DFT results

Within r2SCAN, glassy B26Ta24W50 (remark: a learned potential made the glass; this method failed its lab check) is found to have a total thermal conductivity (600 K) of 9.22 W/(m K).
glassy W38Zr62 was studied in r2SCAN (remark: a learned potential made the glass; this method failed its lab check), where its total thermal conductivity (100 K) equals 2.17 W/(m K), its total thermal conductivity (150 K) equals 3.08 W/(m K), its total thermal conductivity (200 K) equals 3.97 W/(m K), its total thermal conductivity (250 K) equals 4.85 W/(m K), its total thermal conductivity (400 K) equals 7.50 W/(m K) and its total thermal conductivity (500 K) equals 9.30 W/(m K).